DFT results

strontium chromium fluoride (SrCrF5) [C2/c] was studied in r2SCAN+U, where its volume per atom equals 15.7 Å³/atom.